Calculated properties

FeScIrO$_6$ (No. 163) was studied in r²SCAN+U (remark: without LO-TO splitting), where its highest zone-center phonon frequency equals 703 cm⁻¹.